melt-quenched amorphous InGaZnO4, Zn_i center, site-averaged, EF at VBM, referenced to hcp Zn; r²SCAN (remark: the same calculation in HSE06 failed its lab check; a learned potential made the glass); formation energy (charge +2) -3.63 eV
NaCl, Va_Cl^{×} center, q=0, unpaired electrons: 1; RPA+ on HSE06's orbitals (remark: this method missed its lab check); formation energy (against half a free Cl2 molecule) 5.08 eV
amorphous Na2Si2O5, Fe on Si's site, mean over sites, Fermi level at the valence band's top, against bcc Fe and Si; r²SCAN (remark: the same calculation in HSE06 failed its lab check; a learned potential made the glass); formation energy (charge +1) 5.39 eV; formation energy (charge 0) 5.54 eV; formation energy (charge -1) 7.04 eV; formation energy (charge -2) 10.87 eV
fluorite-type ThO2, Va_O^{×} center, q=0; CCSD(T) embedded in RPA+ (remark: this method missed its lab check); formation energy (against half a free O2 molecule) 7.46 eV